Computed values

HfMo4C5 (R-3m, #166)
functional: r2SCAN meta-GGA
net moment: 0.00 μB/formula unit

TiCu3P2 (P4/mmm, #123)
functional: r²SCAN+rVV10
remark: the magnetic order is undecided
net moment: 0.00 μB/formula unit

NaZr2N3 (Cm, #8)
functional: r2SCAN meta-GGA
net moment: 0.00 μB/formula unit

hexagonal Gd2O3
functional: r²SCAN+rVV10
remark: other calculations of this phase find no net moment
net moment: 14.0 μB/formula unit

Sr2SnRuO6 (C2/m)
functional: HSE06 hybrid DFT
remark: another spin order may be lower
net moment: 2.0 μB/formula unit

Mn2CoPt2Ni3 (Amm2)
functional: GGA-PBEsol
remark: another spin order may be lower
net moment: 9.51 μB/formula unit

ScTaSn (I4/mmm, #139)
functional: r2SCAN meta-GGA
remark: the magnetic order is undecided
net moment: 0.20 μB/formula unit

K2Li3I5 (Immm)
functional: r²SCAN+rVV10
net moment: 0.00 μB/formula unit

CsNbN2 (Fd-3m)
functional: r²SCAN+rVV10
net moment: 0.00 μB/formula unit

NaCaSiO3(OH) (P21, #4)
functional: r2SCAN meta-GGA
net moment: 0.00 μB/formula unit

Y2Ir6B (Fm-3m, #225)
functional: r2SCAN meta-GGA
net moment: 0.00 μB/formula unit

Lu12FeTa3O28 (C2, #5)
functional: r2SCAN meta-GGA
remark: the magnetic order is undecided
net moment: 3.00 μB/formula unit

RbAlTe2 (I4/mcm, #140)
functional: GGA-PBE
net moment: 0.00 μB/formula unit

TiV6Ga (F4132, #210)
functional: r2SCAN meta-GGA
remark: the magnetic order is undecided
net moment: 0.13 μB/formula unit

RbSmTe2 (R-3m, #166)
functional: GGA-PBE
remark: 4f moments left out
net moment: 0.00 μB/formula unit

CoC4N2H4F2 (Cmmm)
functional: r²SCAN+rVV10
remark: not the ground state
net moment: 3.00 μB/formula unit

HgCd4Te5 (R3m, #160)
functional: HSE06+D3
net moment: 0.00 μB/formula unit

Ti5Ge (Cmcm, #63)
functional: r2SCAN meta-GGA
net moment: 0.00 μB/formula unit

LiPtBi (P4/nmm, #129)
functional: r²SCAN+rVV10
net moment: 0.00 μB/formula unit

Cu2GeTe2S (Cc)
functional: r²SCAN+rVV10
net moment: 0.00 μB/formula unit

Fe3CoNi2 (Pmmm, #47)
functional: AM05
remark: another spin order may be lower
net moment: 10.32 μB/formula unit

VMnB3 (Cmcm)
functional: r2SCAN meta-GGA
net moment: 0.00 μB/formula unit

B5Se9Cl3 (P1, #1)
functional: r²SCAN+rVV10
net moment: 0.00 μB/formula unit

ZrTi4Be2N2 (I4/mmm, #139)
functional: r2SCAN meta-GGA
net moment: 0.00 μB/formula unit

NdRuGe (P4/nmm, #129)
functional: r2SCAN meta-GGA
remark: 4f moments left out
net moment: 0.00 μB/formula unit

LuGe2Si (Cmcm)
functional: r²SCAN+rVV10
net moment: 0.00 μB/formula unit

CrRh3O6 (Pc, #7)
functional: r2SCAN meta-GGA
net moment: 0.00 μB/formula unit

CaLu2O4 (Fd-3m, #227)
functional: r2SCAN meta-GGA
net moment: 0.00 μB/formula unit

Na3MnSc2Se6 (C2/m)
functional: r2SCAN meta-GGA
net moment: 4.00 μB/formula unit

TiCoGe2 (P4/mmm, #123)
functional: GGA-PBE
net moment: 0.10 μB/formula unit

UPtAs (C2/m, #12)
functional: r2SCAN meta-GGA
net moment: 2.87 μB/formula unit

LaCoSi2 (Cmcm, #63)
functional: AM05+SOC
net moment: 0.39 μB/formula unit